r2SCAN+rVV10 predicts that the (11-23) surface of KAl3SnP4 (P3m1) (remark: may be polar) has a surface energy of 0.96 J/m2. r2SCAN meta-GGA predicts that Ag4GaAl7 (P-3m1) has a states at the Fermi level of 0.29 per eV per atom. PBEsol+SOC gives beta-ErH2 (biaxially strained by +2% in the (110) plane, cell otherwise fixed) a net magnetic moment of 0.78 μB/atom. r2SCAN meta-GGA predicts that La10Sn3As3 (P-62m) has an elastic constant (C11) of 97.5 GPa, an elastic constant (C12) of 38.5 GPa, an elastic constant (C13) of 37.2 GPa, an elastic constant (C33) of 77.6 GPa and an elastic constant (C44) of 28.7 GPa. r2SCAN + SOC predicts that n-type carriers in Ba3ZnO4 (R-3c) has a highest power factor over relaxation time (300 K) of 8.7 ×10¹⁰ W/(m K² s), a highest power factor over relaxation time (600 K) of 21 ×10¹⁰ W/(m K² s) and a highest power factor over relaxation time (900 K) of 33 ×10¹⁰ W/(m K² s). r2SCAN meta-GGA predicts that BiNb3O9 (P2_1/m) has a formation energy of -2.61 eV/atom. HSE06 hybrid DFT gives interstitial Mg in akimotoite (MgSiO3) (R-3) (remark: further charges may be stable) a transition level above valence band (+2/+1) of 6.96 eV and a transition level below conduction band (+2/+1) of 1.17 eV. G0W0+BSE gives GeSbF5 (P1) a binding energy of the lowest direct exciton of 1.137 eV, an energy of the lowest bright exciton of 5.609 eV and a refractive index at 589 nm with excitons of 1.846. DFT (PBEsol) gives the (100) surface of TiCoPd2 (P4/mmm) a surface energy of 2.38 J/m2. r2SCAN meta-GGA predicts that Sr2Pd3Ge5 (Ibam) has a permittivity at 633 nm (ε1) of -7.0 and a permittivity at 633 nm (ε2) of 13. SevenNet-0 (machine-learned potential) predicts that Ta3Nb4 (R3m) has a lowest optical phonon at the zone centre (negative if imaginary) of 64.71 cm⁻¹. PBEsol + SOC predicts that HfGeS (P4/nmm) has a plasma energy of 3.0 eV, a root mean square Fermi speed of 0.59 ×10⁶ m/s, a states of both spins at Fermi level of 0.17 per eV per atom, an electron phonon coupling lambda of 0.17, a transport electron phonon coupling of 0.19 and a phonon energy below which half of the transport coupling lies of 18 meV. r2SCAN+D3(BJ)-ATM gives pyrite-type RuO2 a density of states within about 0.4 eV of the Fermi level of 0.507 states/eV per atom. r2SCAN meta-GGA predicts that ScNbB4 (Immm) has a volume of 9.5 Å³/atom. r2SCAN meta-GGA gives Ca2Rh4SnGe3 (P-4m2) a permittivity at 633 nm (ε1) of -8.3 and a permittivity at 633 nm (ε2) of 14. HSE06 hybrid DFT gives TiV2Ga3 (Cmmm) (+1.2% [010] uniaxial strain) a volume of 14.3 Å³/atom. r2SCAN+rVV10 with HSE06 band edges gives C incorporated on the N sublattice in Zn(N3)2 (P2_1/c) (4e (0.41, 0.57, 0.82)) a zero phonon line (electron capture at charge 0) of 3.39 eV, a relaxation energy (electron capture at charge 0) of 0.73 eV, a mean phonon energy (electron capture at charge 0) of 63 meV, a lower bound on the Huang Rhys factor (electron capture at charge 0) of 11.6, a classical barrier to nonradiative capture (electron capture at charge 0) of 2.44 eV and an emission peak if radiative (electron capture at charge 0) of 2.66 eV. r2SCAN meta-GGA gives Mg4Pd7Pt (P-1) a states at Fermi level with spin-orbit coupling of 0.42 per eV per atom. WC gives KRb2InCl6 (R-3) (lattice fixed to that of Cs2KInCl6) a calculated band gap of 3.60 eV. r2SCAN+rVV10 gives FrLa2AgS4 (Cmcm) an electron mass (along a) of 0.47 m_e, an electron mass (along b) of 1.2 m_e and an electron mass (along c) of 2.7 m_e. r2SCAN+rVV10 shifted to the HSE06 gap predicts that C7H7LiO4 (P21/c) has a refractive index at long wavelengths of 1.71, an electronic permittivity of 2.92, a refractive index at 589 nm of 1.75, a birefringence at long wavelengths of 0.185, a birefringence at 589 nm of 0.199 and a Abbe number of 21. r2SCAN meta-GGA gives Cd2ZnTe2Se (Cmc2_1) (remark: signs depend on the cell's orientation) a second-harmonic coefficient (d33) of -47.3 pm/V, a second-harmonic coefficient (d31) of 20.8 pm/V and a second-harmonic coefficient (d32) of 19.8 pm/V. GW (G0W0 from r2SCAN) predicts that Cd3ZnTe4 (I-42m) has a calculated band gap of 2.01 eV. r2SCAN+U predicts that BaNi(PO4)2 (C2/m) has a field gradient Vzz (Ba) of -13.8 ×10²¹ V/m², a field gradient's asymmetry (Ba) of 0.33, a quadrupole coupling size (Ba) of 79.0 MHz, a highest NQR line (Ba) of 40.2 MHz, a field gradient Vzz (Ni) of -1.06 ×10²¹ V/m² and a field gradient's asymmetry (Ni) of 0.60.